DFT results

formula  space group  case  expt.  functional  remark  result
SrFeGe  P4/nmm  -  -  r2SCAN meta-GGA  -  PDOS(EF) of strontium 4d orbitals per eV per atom of Sr 0.039; PDOS(EF) of iron 3d orbitals per eV per atom of Fe 0.044; PDOS(EF) of germanium 4s orbitals per eV per atom of Ge 0.001; PDOS(EF) of germanium 4p orbitals per eV per atom of Ge 0.045
Ba8RhPt3  R-3m  -  -  r²SCAN+rVV10  -  shear elastic modulus 6.8 GPa; modulus of elasticity in tension 17.7 GPa; Poisson's ratio 0.30; ρ 5.68 g cm⁻³; bulk modulus 13.1 GPa; universal anisotropic index 1.8
Ru₄Cu intermetallic  Immm, no. 71  under biaxial strain of -1.2% in the (001) plane  -  r2SCAN meta-GGA  -  longest Ru bond length in the first coordination shell 2.730 Å; out-of-plane strain normal to (001) 0.931 %
Sc11Mg9Ag4  Cmmm  -  -  r2SCAN meta-GGA  -  formation energy from the elements -0.1 eV per atom
AlP0.625Sb0.375/In0.625Al0.375P on In0.125Al0.875As(001)  -  -  -  HSE06 + SOC  -  conduction band offset (In₀.₆₂₅Al₀.₃₇₅P relative to AlP₀.₆₂₅Sb₀.₃₇₅) 0.285 eV; valence band offset (AlP₀.₆₂₅Sb₀.₃₇₅ relative to In₀.₆₂₅Al₀.₃₇₅P) 0.563 eV; calculated band gap of AlP₀.₆₂₅Sb₀.₃₇₅ 1.397 eV; calculated band gap of In₀.₆₂₅Al₀.₃₇₅P 2.245 eV
gallium aluminum nitride GaAl₇N₈  Cm, no. 8  Ga 2p level, reference: gallium, in space group 64  -  r2SCAN meta-GGA  -  EB referred to the valence-band maximum (VBM) 1115.22 eV; ΔBE -1.18 eV; initial-state contribution to the binding energy shift -2.80 eV; final-state contribution to the core-level shift 1.63 eV
Sc3Zn3Al2  Cmcm  -  -  r2SCAN meta-GGA  -  smallest zinc–zinc separation d_min 2.43 Å; shortest Zn–Al bond length 2.48 Å; shortest Sc–Zn bond length 2.86 Å
francium manganese arsenide FrMnAs  P4/nmm, no. 129  -  -  r²SCAN+rVV10 shifted to the HSE06 gap  -  long-wavelength refractive index 2.92; optical dielectric constant 8.54; refractive index at 589 nm 3.87; birefringence Δn at long wavelengths 0.227; birefringence at 589 nm 0.241; direct-transition absorption onset at α = 1 × 10⁴ cm⁻¹ 1.27 eV
lanthanum cobalt platinum arsenide La₂CoPt₃As₄  P4̄m2, no. 115  -  -  r2SCAN meta-GGA  -  magnetic moment 0.2 Bohr magnetons per atom
ScNbNi₂Sn₂ intermetallic  R3m, no. 160  holes  -  r²SCAN + SOC  The undoped crystal's own electrons and holes change the coefficient by 10 μV/K or more up to 10¹⁹ per cm³ at 600 K and up to 10²⁰ at 900 K, and the second set's often at heavier doping and lower temperature too. Those values, of which some even have their sign reversed, hang on the gap, and on giving electrons and holes the same relaxation time. HSE06 gives these bands a gap of 0.60 eV  thermopower at 900 K for a doping level of 1e+18 cm⁻³ -132 μV K⁻¹; thermopower at 900 K for a doping level of 1e+19 cm⁻³ -56 μV K⁻¹; thermopower at 900 K for a doping level of 1e+20 cm⁻³ 287 μV K⁻¹; thermopower at 900 K for a doping level of 1e+21 cm⁻³ 178 μV K⁻¹
RuSi₄P₄ (101)  P1, no. 1  top layer P, then P and Si, from the bulk band edges  -  r2SCAN meta-GGA  -  E_vac − E_CBM 4.0 eV
NiRh2Zn3  P4/mmm  -  -  SevenNet-0 (machine-learned potential)  -  lowest zone-center optical phonon frequency (negative if imaginary) 99.27 1/cm
orthorhombic BaCl2  Pnma  -  bulk modulus = 47.2 GPa  r2SCAN meta-GGA  -  B0 33 GPa
strontium copper oxide SrCu₂O₄  I4₁/a, no. 88  native Cu interstitial (Cuᵢ)  -  r²SCAN with HSE06 band edges  further charges may be stable  number of unpaired electrons (q = +3) 0.00; number of unpaired electrons (q = +2) 1; number of unpaired electrons (q = +1) 0.00; number of unpaired electrons (q = -1) 2
mercury zinc selenide HgZnSe₂  P4̄m2, no. 115  -  -  r²SCAN + SOC  The undoped crystal's own electrons and holes change the coefficient by 10 μV/K or more up to 10¹⁸ per cm³ at 600 K and up to 10¹⁹ at 900 K, and the second set's often at heavier doping and lower temperature too. Those values, of which some even have their sign reversed, hang on the gap, and on giving electrons and holes the same relaxation time. r2SCAN usually makes a gap too narrow. HSE06 gives these bands a gap of 0.79 eV  undoped electrical conductivity over relaxation time at 300 K 0.0021 ×10¹⁸ per Ω m s; undoped electrical conductivity over relaxation time at 600 K 0.13 ×10¹⁸ per Ω m s; undoped electrical conductivity over relaxation time at 900 K 0.62 ×10¹⁸ per Ω m s
Hf2Zr2Al3  P6/mmm  -  -  r2SCAN meta-GGA  -  smallest zirconium–zirconium separation d_min 2.55 Å; smallest aluminum–aluminum separation d_min 2.70 Å; shortest Hf–Al bond length 3.10 Å
YAB (YAl₃(BO₃)₄)  R32, no. 155  substitutional F impurity at the O site (F_O), Wyck. 9e, frac. coords [0.15, 0, 0.5]  -  HSE06 hybrid DFT  further charges may be stable  (-1/+1) transition level above the valence band 5.70 eV; (-1/+1) transition level below the conduction band 1.67 eV
zinc tin antimonide ZnSn₂Sb₂  P6₃/mmc, no. 194  -  -  r²SCAN+rVV10  -  formation energy from the elements 0.1 eV per atom
Ca3Sc2Ge3O12  Ia-3d  -  -  r2SCAN meta-GGA  -  electric field gradient Vzz at O 9.24 ×10²¹ V/m²; O quadrupolar asymmetry parameter ηQ 0.13; magnitude of CQ(O) 5.72 MHz; frequency of the uppermost O NQR line 1.71 MHz
YScN2  R-3m  -  -  r²SCAN + SOC  The undoped crystal's own electrons and holes change the coefficient by 10 μV/K or more up to 10¹⁹ per cm³ at 600 K and up to 10¹⁹ at 900 K, and the second set's often at heavier doping and lower temperature too. Those values, of which some even have their sign reversed, hang on the gap, and on giving electrons and holes the same relaxation time. r2SCAN usually makes a gap too narrow. HSE06 gives these bands a gap of 0.94 eV  Seebeck coefficient α at 300 K without doping -322 μV K⁻¹; Seebeck coefficient α at 600 K without doping -173 μV K⁻¹; Seebeck coefficient α at 900 K without doping -121 μV K⁻¹
stannite-type Cu₂CdSnTe₄  -  Sn vacancy (V_Sn)  -  r²SCAN+rVV10 with HSE06 band edges  -  (-3/-2) triple acceptor level above the valence band 0.60 eV; (-3/-2) triple acceptor level below the conduction band 0.10 eV
In₃AsP₂  Cc, no. 9  substitutional S impurity at the P site (S_P), site 4a: 0.38 0.42 0.13  -  r²SCAN+rVV10 with HSE06 band edges  -  (0/+1) donor level above the valence band 1.06 eV; (0/+1) donor level below the conduction band 0.01 eV
Y₃ThBi₄ intermetallic  Cmmm, no. 65  -  -  r²SCAN+rVV10  -  formation energy from the elements -1.1 eV per atom
Y₃In₂Ga₂ intermetallic  C2/m, no. 12  -  -  r2SCAN meta-GGA  -  PDOS(EF) of yttrium 4d orbitals per eV per atom of Y 1.00; PDOS(EF) of indium 5s orbitals per eV per atom of In 0.017; PDOS(EF) of indium 5p orbitals per eV per atom of In 0.32; PDOS(EF) of gallium 4s orbitals per eV per atom of Ga 0.028; PDOS(EF) of gallium 4p orbitals per eV per atom of Ga 0.24